DFT results

monoclinic Y₄CS [P2/m] by r²SCAN -> density of electronic states at ε_F 0.40 per eV per atom
tetragonal Ca₂GaSn₂ [P4/mbm] by r²SCAN -> small-sphere absorption in water over the 400–700 nm range 14 μm²/μm³, small-sphere absorption in water over the 700–1350 nm range 6.7 μm²/μm³
hexagonal Sr₂FeCrO₅ [P-6m2] by r²SCAN+U -> V/N 15.0 Å3/atom
orthorhombic Al₄P₃As [Amm2] by GFN1-xTB (tight binding) -> Debye temperature Θ_D from the average sound velocity 436.3 K
monoclinic CuMnP₂S₆ [C2] by r²SCAN+rVV10 -> electric field gradient V_zz at Cu -7.98 ×10²¹ V/m², quadrupole asymmetry parameter for copper 0.11, size of the Cu NMR quadrupolar coupling C_Q 42.5 MHz, maximum copper nuclear quadrupole resonance (NQR) frequency 21.3 MHz, electric field gradient V_zz at Mn 1.96 ×10²¹ V/m², quadrupole asymmetry parameter for manganese 0.59
Sc5MgRh4 [P4/mmm] by r²SCAN -> interband imaginary permittivity ε″ at 0.5 eV 102, interband imaginary permittivity ε″ at 0.75 eV 58, interband imaginary permittivity ε″ at 1 eV 31, interband imaginary permittivity ε″ at 1.25 eV 23, interband imaginary permittivity ε″ at 1.5 eV 17, interband imaginary permittivity ε″ at 2 eV 11
Ba2Rh3 [P-3m1] by r²SCAN+rVV10 -> interband imaginary permittivity ε″ at 3 eV 9.2, interband imaginary permittivity ε″ at 5 eV 4.2
CuRhO₂(01-12) with a Pt(100) overlayer by r²SCAN+rVV10 -> shortest interatomic distance across the interface 2.10 Å, interfacial dipole energy 1.04 eV